First-principles data

crystal; symmetry; system; theory; remark; result
Fe10GaB3; Fm-3m, No. 225; -; r2SCAN meta-GGA; -; "D_calc 7.29 g/cm3; decomposition energy (negative if stable) 103 meV per atom; cohesion energy 4.95 eV per atom; density of states at the Fermi level 0.41 per eV per atom"
MoReTe4; P-6m2, No. 187; -; rev-vdW-DF2; doubtful: the average over energy may be far from the value at the Fermi level itself, and can even change the other way; DOS near EF (about ±0.2 eV) 0.667 states/eV per atom
UFeSi; Pnma, No. 62; Fe_Si^{0}, 24-site supercell, all Δμ = 0 relative to the elemental phases; DFT (PBEsol); -; energy of formation 1.50 eV
a-Ge40Si13Se47; -; -; r²SCAN with HSE06's shift; a learned potential made the glass; n(1550 nm) 3.251
V4GaGe; P4/mmm, No. 123; biaxially strained by +2% in the (001) plane, cell otherwise fixed; HSE06 hybrid DFT; -; frequency of the lowest Γ-point optical mode (negative values denote imaginary frequencies) 128.8 cm^-1
Ca2Pd3Sn5; Cmc21, No. 36; -; r2SCAN meta-GGA; -; atomic volume 22.2 Å^3/atom
La2Ga2Sn; P4/mbm, No. 127; -; r2SCAN meta-GGA; -; "ε1 at 633 nm -2.4; imaginary permittivity ε″ at 633 nm 27"
La2Pt3AlGe4; P-4m2; -; r2SCAN meta-GGA; -; "ε1 at 633 nm 3.1; imaginary permittivity ε″ at 633 nm 15"
B2PSb; R3m; +1.5% uniaxial strain along [0001], other dimensions held; HSE06 hybrid DFT; -; computed energy band gap 0.85 eV
ZnCoPdO4; Imma, No. 74; -; r²SCAN+U; -; total magnetic moment per atom 0.00 μB per atom
Sc4ZnGaO; Cmcm, No. 63; -; r2SCAN meta-GGA; -; "imaginary part of the dielectric constant due to interband transitions at 3 eV 11; imaginary part of the dielectric constant due to interband transitions at 5 eV 5.8"
BiRhTe; Pmn21, No. 31; -; r2SCAN meta-GGA; -; "electric field gradient (EFG) Vzz at tellurium nuclei -10.3 ×10²¹ V/m²; asymmetry parameter of the electric field gradient at Te 0.78"
Hf2Pt2InSb; I-42d; (101) surface, ending in Pt over HfSb, from the bulk band edges; r2SCAN meta-GGA; -; VBM depth below vacuum 4.50 eV
MgSnVO3F3; P21/c, No. 14; -; HSE06 hybrid DFT; -; computed minimum direct band gap 2.88 eV
YPdP; P63/mmc, No. 194; +2% isotropic strain within the (0001) plane; PET-OMat-S (machine-learned potential); -; frequency of the lowest Γ-point optical mode (negative values denote imaginary frequencies) 41.65 cm^-1
CeZr2GeO8; I-42m, No. 121; -; HSE06 hybrid DFT; -; "computed minimum direct band gap 3.52 eV; computed electronic band gap Eg with SOC included 3.34 eV; computed lowest direct energy gap with spin–orbit effects 3.34 eV"
NiPtSn2; P-3m1; -; r2SCAN meta-GGA; -; D(EF) with spin-orbit interaction 0.41 per eV per atom
SnH2I2; C2/m, No. 12; -; r²SCAN+rVV10 shifted to the HSE06 gap; -; "computed onset–gap separation (E_onset − E_gap) 0.54 eV; direct absorption onset at α = 10 μm⁻¹ 3.28 eV; direct absorption coefficient at 589 nm 0.00 per μm; ideal solar cell efficiency for a 0.5 μm thick absorber with direct absorption only 6.9 %"
SnW2O8; P2/c, No. 13; conduction electrons; HSE06 + spin-orbit coupling; -; "S at carrier concentration 1e+18 cm⁻³ and T = 300 K -471 μV K⁻¹; S at carrier concentration 1e+19 cm⁻³ and T = 300 K -277 μV K⁻¹; S at carrier concentration 1e+20 cm⁻³ and T = 300 K -112 μV K⁻¹; S at carrier concentration 1e+21 cm⁻³ and T = 300 K -38 μV K⁻¹"
Cs2SrBrCl3; Immm, No. 71; -; r²SCAN+rVV10; -; E_form -2.45 eV per atom
KHTeOF4; P21, No. 4; (10-1) slab, terminated by half a layer of F over half a layer of F and Te, from the bulk band edges; r2SCAN meta-GGA; -; surface electron affinity 1.96 eV
CsAuSeS2; C2/c, No. 15; -; r²SCAN+rVV10; -; "energy above the convex hull 7 meV per atom; cohesion energy 3.26 eV per atom; D_calc 5.41 g/cm3; formation enthalpy with spin-orbit coupling -0.565 eV per atom"
orthorhombic SiS2; Ibam, No. 72; uniaxially strained by -0.75% along [010]; DD-PBE0; -; computed smallest valence-to-conduction band gap at the same k-point 4.881 eV
MgIrB; P6222, No. 180; -; r2SCAN meta-GGA; -; "shortest B–B bond length 1.88 angstrom; closest Ir–B contact distance 2.20 angstrom; closest Mg–B contact distance 2.45 angstrom"